compound; symmetry; method; volume of the conventional unit cell (9 atoms) [Å³]; volume per atom [Å³]
Pt2TiS3Se3; P3m1, #156; vdW-DF3-opt2; 178.4; 19.82